[r2SCAN+SOC] BeCN2 in I-42d, #122, conduction electrons: Seebeck coefficient at 300 K and a carrier concentration of 1e+18 cm⁻³ = -548 μV/K, Seebeck coefficient at 300 K and a carrier concentration of 1e+19 cm⁻³ = -351 μV/K, Seebeck coefficient at 300 K and a carrier concentration of 1e+20 cm⁻³ = -167 μV/K, Seebeck coefficient at 300 K and a carrier concentration of 1e+21 cm⁻³ = -58 μV/K
[r2SCAN+rVV10] C32H30Ag2N4O8 in P-1: elastic tensor component C45 = 1.7 GPa, elastic tensor component C46 = 0.6 GPa, elastic tensor component C56 = -1.6 GPa
[EAM (force field)] Au3Ni5 in Cmmm, #65: atomic volume = 13.3 Å3/atom
[hybrid DFT (HSE06)] W3Mg3La4O18 in C2, #5: computed band gap E_g = 4.34 eV